First-principles data

HSE06 hybrid DFT predicts that the (221) surface of cubic CsGeBr<sub>3</sub> (top layer GeBr<sub>2</sub>, then CsBr, from the bulk band edges) has an E<sub>vac</sub> − E<sub>VBM</sub> of 4.79 eV.